Computed values

crystal	symmetry	theory	result
Nb3AgO8	Ibam	r²SCAN shifted to the HSE06 gap	zero-frequency electronic refractive index 2.40; electronic dielectric constant 5.78; index of refraction at 589 nm 2.51; long-wavelength refractive-index anisotropy 0.106; birefringence at 589 nm 0.132; νd 17
BiCaLi	Pnma	r²SCAN shifted to the HSE06 gap+SOC	zero-frequency electronic refractive index 3.30; electronic dielectric constant 10.9; index of refraction at 589 nm 4.01; long-wavelength refractive-index anisotropy 0.024; birefringence at 589 nm 0.178; lowest photon energy with direct absorption coefficient α_dir ≥ 1 μm⁻¹ 1.18 eV
MoO(SO4)	P-1	r²SCAN+U shifted to the HSE06 gap	zero-frequency electronic refractive index 2.26; electronic dielectric constant 5.13; long-wavelength refractive-index anisotropy 1.141; birefringence at 589 nm 0.760; lowest photon energy with direct absorption coefficient α_dir ≥ 1 μm⁻¹ 1.80 eV; computed offset of the absorption onset above the band gap 0.00 eV
Ru8Ca3SrBa12O36	P-3m1	r²SCAN shifted to the HSE06 gap	zero-frequency electronic refractive index 2.23; electronic dielectric constant 4.97; index of refraction at 589 nm 2.38; long-wavelength refractive-index anisotropy 0.122; birefringence at 589 nm 0.224; lowest photon energy with direct absorption coefficient α_dir ≥ 1 μm⁻¹ 2.78 eV